YIn (space group Pnma)
functional: r2SCAN meta-GGA
unit-cell volume: 216.2 Å³
number of atoms in the cell: 8